Computed values

At the r²SCAN level, Mn3Sc3Se8 [R-3m] shows an electron effective mass m* of 1.30 mₑ.
According to PBEsol, WRuO4 [Cmmm] (1:1 superlattice) has an average volume per atom of 10.8 Å³ per atom.